HfZrN (P3m1), (10-12) surface / DFT (r2SCAN) / surface energy 1.99 J/m2
orthorhombic InK₅Se₄ (120) surface (Pmn2₁) / r2SCAN+rVV10 / surface energy 0.28 J/m2
Na2Ba2Mg15 (R-3m), (12-32) surface / r2SCAN+rVV10 / surface energy 0.74 J/m2
rhombohedral CuFeO₃ (0001) surface (R3̄), 4.5 Å thick / hybrid DFT (HSE06) (remark: not the ground state; doubtful: it includes the strain energy of another functional's geometry) / surface energy 0.42 J/m2
tetragonal Cu₂PtCo (110) surface (P4mm), 7.5 Å thick / EAM (force field) / surface energy 2.12 J/m2
Fe5Co (Cmmm), (120) surface / DFT (r2SCAN) / surface energy 2.67 J/m2
CuZn3InS5 (C2221), (510) surface / DFT (r2SCAN) / surface energy 0.54 J/m2
cubic Ni₂Nb (211) surface (Fd3̄m) / DFT (r2SCAN) / surface energy 2.56 J/m2
tetragonal VTi₄N₄ (001) surface (I4/m) / DFT (r2SCAN) / surface energy 1.66 J/m2
TaN (P-62m), (10-11) surface, ending in N over Ta / DFT (r2SCAN) / surface energy 2.58 J/m2
orthorhombic CsPO₂F₂ (001) surface (Pnma) / DFT (r2SCAN) / surface energy 0.12 J/m2
orthorhombic SnPb₂S₃ (100) surface (Immm), 8.3 Å thick / TPSS (remark: doubtful: it includes the strain energy of another functional's geometry) / surface energy 0.23 J/m2
monoclinic Ti₃Sc₃N₅ (133̄) surface (C2/m) / DFT (r2SCAN) / surface energy 1.50 J/m2
trigonal GdLa₂O₄ (011̄3) surface (P3̄m1) / DFT (r2SCAN) / surface energy 0.74 J/m2
tetragonal CoFe₂ (110) surface (I4/mmm), 9.9 Å thick / HSE12s (remark: doubtful: it includes the strain energy of another functional's geometry) / surface energy 2.28 J/m2
BaGdO2 (R-3m), (10-11) surface / DFT (r2SCAN) / surface energy 0.64 J/m2
Ba3SrTi4O12 (I4mm), (211) surface / r2SCAN+rVV10 / surface energy 1.27 J/m2
rhombohedral Cd₃Au₂ (011̄5) surface (R3̄m) / DFT (r2SCAN) / surface energy 0.70 J/m2
hexagonal CdAg₄Ba (101̄1) surface (P6/mmm) / DFT (PBEsol) / surface energy 0.67 J/m2
hexagonal NbNaO₂ (0001) surface (P6₃/mmc) / DFT (r2SCAN) / surface energy 1.16 J/m2
rhombohedral PtSrBa (0001) surface (R3̄m) / r2SCAN+rVV10 / surface energy 0.30 J/m2
hexagonal Re₃B₄ (101̄1) surface (P6₃/mmc) / DFT (r2SCAN) / surface energy 2.75 J/m2
monoclinic Cr₆La₆O₁₇ (100) surface (C2) / r2SCAN+U / surface energy 1.39 J/m2
triclinic Na₄Ge₂Te₅ (100) surface (P1̄) / DFT (r2SCAN) / surface energy 0.20 J/m2
tetragonal In₂ZnSe₄ (110) surface (I4̄), outermost layer half a plane of ZnIn, subsurface Se / r2SCAN+rVV10 / surface energy 0.88 J/m2
orthorhombic SnRh₂ (001) surface (Pnma), outermost layer Rh, subsurface Sn / DFT (r2SCAN) / surface energy 1.64 J/m2
YInO3 (P63cm), (11-20) surface / DFT (r2SCAN) / surface energy 1.03 J/m2
perovskite CoTmO₃ (201) surface, non-spin-polarized / r2SCAN+rVV10 (remark: may be polar) / surface energy 2.26 J/m2
tetragonal CuRbGeS₃ (201) surface (P4cc) / DFT (r2SCAN) (remark: perhaps lowered by a distortion) / surface energy 0.24 J/m2
hexagonal BiGa₃ (101̄0) surface (P6₃/mmc), 5.7 Å thick / PET-OMAD-S (machine-learned potential) / surface energy 0.34 J/m2
sulvanite-type VCu₃Te₄ (100) surface (P4̄3m) / r2SCAN+rVV10 / surface energy 0.58 J/m2
monoclinic Hf₂CI₂ (201̄) surface (P2₁/m) / r2SCAN+rVV10 / surface energy 0.14 J/m2